Calculated properties

formula; symmetry; theory; result; observed
SrZnO2 (strontium zinc oxide); Pnma; PBEsol; lowest zone-center optical phonon frequency (negative if imaginary) 42.14 1/cm; -
ZnS (zinc sulfide); P3m1; r2SCAN; "lowest zone-center optical phonon frequency (negative if imaginary) 27.97 1/cm; average electronic part of the relative permittivity 5.423; n_avg (long-wavelength limit, mean over directions) 2.329; optical anisotropy Δn (n_e − n_o) 0.004"; "ZnS (phase not stated): electronic permittivity 5.1; ZnS (sphalerite, F-43m): refractive index 2.37 (at 589 nm); ZnS (wurtzite, P63mc): size of the birefringence 0.004 (single crystal, at 1400 nm)"